Computed values

Calculations on CaAg3Rh4O12 in Im-3 with DFT-r2SCAN yield a unit-cell volume (40 atoms) of 434.0 Å³.
Calculations on ZrRuCo5Ge6 in Cmm2 with PET-OMat-S (machine-learned potential) yield a unit-cell volume (26 atoms) of 356.1 Å³ and a volume per atom of 13.70 Å³.
With r2SCAN+D3(BJ), we obtain for Sr5Ga2 in C2/c a unit-cell volume of 1112 Å³ and a number of formula units Z of 4.
With DFT-r2SCAN, we obtain for La2PtCuP2 in P-6m2 a unit-cell volume (6 atoms) of 125.3 Å³.
Calculations on CrSn2F6 in C2/c with r2SCAN+U+rVV10 yield a unit-cell volume of 526.0 Å³ and a number of formula units Z of 4.
Calculations on Cu3Ta7O19 in P63/m with r2SCAN+rVV10 yield a unit-cell volume of 674.0 Å³, a number of atoms in the cell of 58 and a volume per atom of 11.62 Å³.
Calculations on Fr6IBr5 in C2/m with r2SCAN+rVV10 yield a unit-cell volume of 1237 Å³ and a number of formula units Z of 2.
With DFT-r2SCAN, we obtain for YBiO4 in P2/c a unit-cell volume (12 atoms) of 157.8 Å³.
With DFT-r2SCAN, we obtain for MgNbOsAl in F-43m a unit-cell volume (Z = 4) of 247.7 Å³ and a volume per atom of 15.48 Å³.
Calculations on MoTiSiGe3 in C2 with DFT-PBEsol yield a unit-cell volume (12 atoms) of 177.1 Å³.
Calculations on ordered GeSe0.8S0.2 in C2/m with DFT-r2SCAN yield a unit-cell volume of 433.8 Å³ and a number of atoms in the cell of 20.
Calculations on ThRhAl in P-62m with DFT-PBEsol yield a unit-cell volume of 179.9 Å³ and a number of atoms in the cell of 9.
With DFT (LDA), we obtain for GeSi3 in P-4m2 a unit-cell volume of 81.29 Å³ and a number of formula units Z of 1.
With DFT-r2SCAN, we obtain for Ti4Cu3Au in P4mm a unit-cell volume of 118.7 Å³ and a number of formula units Z of 1.
With DFT (LDA), we obtain for Zn4Se3Te in P1 a unit-cell volume of 184.1 Å³ and a number of formula units Z of 1.
Calculations on Sr2Ti3O8 in C2/m with DFT-r2SCAN yield a unit-cell volume (26 atoms) of 346.1 Å³.